{"formula": "RhSnS", "sg": "P21/c", "case": "at 300 K", "xc": "r2SCAN", "κph [W/(m K)]": 14, "κL (isotopically pure) [W/(m K)]": 14, "lattice thermal conductivity including grain-boundary scattering (100 nm grains) [W/(m K)]": 6.3, "phonon thermal diffusivity Dph [mm²/s]": 7.0, "CV per unit volume [MJ/(m³ K)]": 2.02, "anharmonic phonon line width in % of frequency (heat-capacity-weighted average)": 0.66}
{"formula": "GeO4Sr2", "sg": "P21/c", "case": "temperature: 300 K", "xc": "r2SCAN", "κph [W/(m K)]": 2.0, "κL (isotopically pure) [W/(m K)]": 2.0, "lattice thermal conductivity including grain-boundary scattering (100 nm grains) [W/(m K)]": 1.7, "phonon thermal diffusivity Dph [mm²/s]": 0.90, "CV per unit volume [MJ/(m³ K)]": 2.24, "anharmonic phonon line width in % of frequency (heat-capacity-weighted average)": 3.4}
{"formula": "AsCdPSn", "sg": "R3m", "case": "temperature: 300 K", "xc": "r2SCAN+rVV10", "remark": "metallic, and in good metals electrons carry most of the heat; the lattice part leaves out scattering by electrons, so may be too high", "κph [W/(m K)]": 9.9, "κL (isotopically pure) [W/(m K)]": 10, "lattice thermal conductivity including grain-boundary scattering (100 nm grains) [W/(m K)]": 4.4, "phonon thermal diffusivity Dph [mm²/s]": 6.9, "CV per unit volume [MJ/(m³ K)]": 1.44, "anharmonic phonon line width in % of frequency (heat-capacity-weighted average)": 1.1}
{"formula": "AuCrS2", "sg": "R-3m", "case": "temperature: 300 K", "xc": "r2SCAN", "κph [W/(m K)]": 25, "κL (isotopically pure) [W/(m K)]": 25, "lattice thermal conductivity including grain-boundary scattering (100 nm grains) [W/(m K)]": 11, "phonon thermal diffusivity Dph [mm²/s]": 13, "CV per unit volume [MJ/(m³ K)]": 1.90, "anharmonic phonon line width in % of frequency (heat-capacity-weighted average)": 0.88}
{"formula": "N3Sc2Y", "sg": "P-3m1", "case": "temperature: 300 K", "xc": "r2SCAN", "phonon thermal conductivity along the a axis [W/(m K)]": 16, "LTC along the b-axis [W/(m K)]": 16, "lattice part of the thermal conductivity along c [W/(m K)]": 15}
{"formula": "Ba4RhSbO8", "sg": "Cmmm", "case": "at 300 K", "xc": "r2SCAN", "κph [W/(m K)]": 3.8, "κL (isotopically pure) [W/(m K)]": 3.8, "lattice thermal conductivity including grain-boundary scattering (100 nm grains) [W/(m K)]": 2.7, "phonon thermal diffusivity Dph [mm²/s]": 1.7, "CV per unit volume [MJ/(m³ K)]": 2.22, "anharmonic phonon line width in % of frequency (heat-capacity-weighted average)": 3.4}
{"formula": "MnO11Rb2U3", "sg": "R-3c", "case": "temperature: 300 K", "xc": "r2SCAN+U", "phonon thermal conductivity along the a axis [W/(m K)]": 2.2, "LTC along the b-axis [W/(m K)]": 2.2, "lattice part of the thermal conductivity along c [W/(m K)]": 2.4}
{"formula": "Cr3S5Tl", "sg": "C2/m", "case": "temperature: 300 K", "xc": "r2SCAN", "κph [W/(m K)]": 3.0, "κL (isotopically pure) [W/(m K)]": 3.0, "lattice thermal conductivity including grain-boundary scattering (100 nm grains) [W/(m K)]": 2.7, "phonon thermal diffusivity Dph [mm²/s]": 1.5, "CV per unit volume [MJ/(m³ K)]": 1.93, "anharmonic phonon line width in % of frequency (heat-capacity-weighted average)": 2.6}
{"formula": "OZr3", "sg": "P6322", "case": "temperature: 600 K", "xc": "r2SCAN", "remark": "metallic, and in good metals electrons carry most of the heat; by r2SCAN, their part is 6.6 W/(m K) at 300 K; the lattice part leaves out scattering by electrons, so may be too high", "κph [W/(m K)]": 5.7, "κL (isotopically pure) [W/(m K)]": 6.0, "lattice thermal conductivity including grain-boundary scattering (100 nm grains) [W/(m K)]": 4.6, "phonon thermal diffusivity Dph [mm²/s]": 2.6, "CV per unit volume [MJ/(m³ K)]": 2.24, "anharmonic phonon line width in % of frequency (heat-capacity-weighted average)": 1.5}
{"formula": "Rb2Se2Te", "sg": "Cmc21", "case": "temperature: 300 K", "xc": "r2SCAN+rVV10", "phonon thermal conductivity along the a axis [W/(m K)]": 0.74, "LTC along the b-axis [W/(m K)]": 0.49, "lattice part of the thermal conductivity along c [W/(m K)]": 0.72}
{"formula": "AlLa3MgSe7", "sg": "P63", "case": "temperature: 300 K", "xc": "r2SCAN+rVV10", "phonon thermal conductivity along the a axis [W/(m K)]": 1.2, "LTC along the b-axis [W/(m K)]": 1.2, "lattice part of the thermal conductivity along c [W/(m K)]": 2.0}
{"formula": "FeNbO4", "sg": "C2/m", "case": "temperature: 300 K", "xc": "r2SCAN+U", "κph [W/(m K)]": 8.8, "κL (isotopically pure) [W/(m K)]": 8.8, "lattice thermal conductivity including grain-boundary scattering (100 nm grains) [W/(m K)]": 5.5, "phonon thermal diffusivity Dph [mm²/s]": 3.6, "CV per unit volume [MJ/(m³ K)]": 2.45, "anharmonic phonon line width in % of frequency (heat-capacity-weighted average)": 2.3}
{"formula": "Ga2MnS4", "sg": "P-42m", "case": "temperature: 600 K", "xc": "r2SCAN", "κph [W/(m K)]": 6.7, "κL (isotopically pure) [W/(m K)]": 6.7, "lattice thermal conductivity including grain-boundary scattering (100 nm grains) [W/(m K)]": 4.1, "phonon thermal diffusivity Dph [mm²/s]": 3.6, "CV per unit volume [MJ/(m³ K)]": 1.86, "anharmonic phonon line width in % of frequency (heat-capacity-weighted average)": 1.9}
{"formula": "Ba2P7I", "sg": "P21/m", "case": "at 600 K", "xc": "r2SCAN+rVV10", "κph [W/(m K)]": 0.73, "κL (isotopically pure) [W/(m K)]": 0.73, "lattice thermal conductivity including grain-boundary scattering (100 nm grains) [W/(m K)]": 0.64, "phonon thermal diffusivity Dph [mm²/s]": 0.48, "CV per unit volume [MJ/(m³ K)]": 1.51, "anharmonic phonon line width in % of frequency (heat-capacity-weighted average)": 4.5}
{"formula": "Al2MnO8Te", "sg": "Cmmm", "case": "temperature: 300 K", "xc": "r2SCAN+U", "κph [W/(m K)]": 37, "κL (isotopically pure) [W/(m K)]": 37, "lattice thermal conductivity including grain-boundary scattering (100 nm grains) [W/(m K)]": 19, "phonon thermal diffusivity Dph [mm²/s]": 13, "CV per unit volume [MJ/(m³ K)]": 2.88, "anharmonic phonon line width in % of frequency (heat-capacity-weighted average)": 0.71}
{"formula": "BeS2Zn", "sg": "R3m", "case": "temperature: 300 K", "xc": "r2SCAN", "κph [W/(m K)]": 26, "κL (isotopically pure) [W/(m K)]": 28, "lattice thermal conductivity including grain-boundary scattering (100 nm grains) [W/(m K)]": 12, "phonon thermal diffusivity Dph [mm²/s]": 13, "CV per unit volume [MJ/(m³ K)]": 2.02, "anharmonic phonon line width in % of frequency (heat-capacity-weighted average)": 0.77}